{"compound": "GaAl2Cl9", "space_group": "No. 164", "method": "DFT (PBE)", "unit cell volume [Å³]": 317.0, "number of formula units Z": 1}
{"compound": "Hf4Pd", "space_group": "No. 139", "method": "DFT (r2SCAN)", "cell volume V [Å³]": 205.4, "number of formula units Z": 2}
{"compound": "Mn5FeCo4", "space_group": "No. 123", "method": "DFT (r2SCAN)", "remark": "doubtful", "cell volume (10 atoms) [Å³]": 115.9}
{"compound": "Sr4CdS5", "space_group": "No. 139", "method": "DFT (r2SCAN)", "volume of the unit cell [Å³]": 524.5, "number of formula units Z": 2}
{"compound": "CdZn3Se2Te2", "space_group": "No. 8", "method": "Stillinger-Weber (force field)", "unit-cell volume [Å³]": 428.3, "number of formula units Z": 2}
{"compound": "Al3AsP2", "space_group": "No. 156", "method": "DFT (LDA)", "unit-cell volume (6 atoms) [Å³]": 124.5}
{"compound": "InAl2GaO6", "space_group": "No. 8", "method": "SevenNet-0 (machine-learned potential)", "unit-cell volume [Å³]": 226.2, "number of formula units Z": 2, "volume per atom [Å³]": 11.31}
{"compound": "In4GaAs2Sb3", "space_group": "No. 44", "method": "PET-OMAD-S (machine-learned potential)", "volume of the conventional unit cell [Å³]": 615.3, "number of atoms in the cell": 20}
{"compound": "BaSrTi2O6", "space_group": "Pmm2", "method": "DFT (PBEsol)", "unit cell volume [Å³]": 122.3, "number of atoms in the cell": 10}
{"compound": "KInSn2", "space_group": "No. 19", "method": "DFT (r2SCAN)", "unit cell volume [Å³]": 513.6, "number of formula units Z": 4}
{"compound": "hcp Co", "space_group": "P63/mmc", "method": "EAM (force field)", "cell volume V [Å³]": 22.29, "number of atoms in the cell": 2, "volume per atom [Å³]": 11.14}
{"compound": "V2GeN", "space_group": "No. 166", "method": "DFT (r2SCAN)", "conventional cell volume (hexagonal axes) [Å³]": 145.6, "number of formula units Z": 3}
{"compound": "Na2Se5", "space_group": "C2/m", "method": "SevenNet-l3i5 (machine-learned potential)", "volume of the conventional unit cell (14 atoms) [Å³]": 367.5}
{"compound": "Sm3Mg4Ga4", "space_group": "No. 71", "method": "DFT (r2SCAN)", "volume of the conventional unit cell (22 atoms) [Å³]": 493.5}
{"compound": "cadmium metaarsenate (CdAs2O6)", "space_group": "No. 162", "method": "PET-MAD-S 1.6+D3(BJ) (machine-learned potential)", "volume of the unit cell (Z = 1) [Å³]": 98.59}
{"compound": "Rb2LiRhH6", "space_group": "No. 164", "method": "hybrid DFT (HSE06)", "unit cell volume (Z = 1) [Å³]": 153.0}